Simulation summary

1. monoclinic Ba$_{3}$NF$_{3}$ in P2$_{1}$/m, no. 11: r2SCAN meta-GGA ΔE(VB1–VB2) 0.00 eV
2. i-MAX Ga$_{3}$Mo$_{4}$Lu$_{2}$C$_{3}$, (010) face: r2SCAN meta-GGA workfunction 4.05 eV
3. monoclinic MoHoSr$_{2}$O$_{6}$ in P2$_{1}$/c, no. 14: r2SCAN+U total magnetization excluding 4f moments 1 μB per formula unit, magnetization excluding 4f moments 0.084 T
4. hexagonal Ti$_{6}$Si$_{2}$P in P$\bar{6}$2m, no. 189: r2SCAN meta-GGA Im ε$_{inter}$ at ħω = 3 eV 16, Im ε$_{inter}$ at ħω = 5 eV 7.6
5. triclinic CeAgNa$_{2}$Cl$_{8}$ in P$\bar{1}$, no. 2: HSE06 hybrid DFT largest magnitude of the magnetisation integrated over one Ag-centred atomic sphere 0.42 Bohr magnetons, largest magnitude of the magnetisation integrated over one Cl-centred atomic sphere 0.12 Bohr magnetons
6. rhombohedral Sr$_{2}$CsO$_{6}$I in R3, no. 146: BLYP+D3(BJ) direction-averaged hole mass m$_{h}$ (harmonic mean) 3.155 m₀
7. In4Ga5Sn2 in P2/m: r2SCAN meta-GGA unscreened free-electron (Drude) plasma energy 6.75 eV, lowest principal unscreened plasma frequency 6.55 eV, lowest plasmon energy ħω_pl 12.48 eV, −ε$_{1}$/ε$_{2}$ at 633 nm 1.8, solar absorptance at zero transmittance 14 %, luminous transmittance T$_{lum}$ for a 10 nm thin film 13 %
8. monoclinic TiAl$_{4}$O$_{8}$ in C2/m, no. 12, nitrogen-on-oxygen substitution, most favourable growth environment for this defect, position 4i, (x, y, z) = (0.44, 0, 0.08): r2SCAN with HSE06 band edges (remark: further charges may be stable) formation energy for E$_{F}$ in the middle of the band gap 2.42 eV